Calculated properties

DFT (r2SCAN) predicts that Ca2PtGe in P21/m has a minimum Pt–Ge interatomic distance of 2.47 Å, a minimum Ca–Pt interatomic distance of 2.91 Å and a minimum Ca–Ge interatomic distance of 2.95 Å.
r2SCAN+rVV10 gives Sc4CNS2 in P2/m a calculated E_gap of 0.00 eV.